Au1 Na1 O1 in No. 67 by DFT-r2SCAN => unit cell volume (Z = 4) 221.7 Å³
O6 Sc2 Sr3 in No. 139 by DFT-r2SCAN => conventional cell volume (22 atoms) 330.2 Å³
As1 Ge1 Rh2 Y1 in No. 107 by DFT-HSE06 => cell volume V (Z = 2) 171.1 Å³
InSbTe3 in Cmc21 by r2SCAN+D3(BJ) => unit-cell volume 651.2 Å³, number of formula units Z 4, volume per atom 32.56 Å³
indium(II) telluride (InTe) in No. 160 by HSE06+D3(BJ) => cell volume V (hexagonal axes) 403.7 Å³, number of formula units Z 6, volume per atom 33.64 Å³
Al5 Cu4 Ta1 in No. 123 by DFT-r2SCAN => unit cell volume (Z = 1) 135.9 Å³
MgZnO2 in Cm by rigid-ion Morse (force field) => conventional cell volume 379.0 Å³, number of formula units Z 8
TlSe-type InGaTe₂ by r2SCAN+rVV10 => volume of the conventional unit cell 477.0 Å³, number of formula units Z 4, volume per atom 29.81 Å³